At the DFT (r2SCAN) level, tetragonal MoPd4 (#87) shows a superconducting energy gap of 0.026 meV, a superconducting London penetration depth of 56 nm, a coherence length ξ of 1900 nm, an electronic specific heat coefficient γ including electron-phonon enhancement of 16 mJ/(K² mol of formula units), a spin-summed density of states at the Fermi energy of 1.00 per eV per atom and a plasma energy ħω_p of 4.1 eV.
According to PBEsol+SOC, RhPtSb2 (P-3m1) has a superconducting energy gap of 0.33 meV, a relative width of the superconducting gap distribution of 52 %, a superconducting London penetration depth of 43 nm, a coherence length ξ of 290 nm, an electronic specific heat coefficient γ including electron-phonon enhancement of 7.1 mJ/(K² mol of formula units) and a spin-summed density of states at the Fermi energy of 0.46 per eV per atom.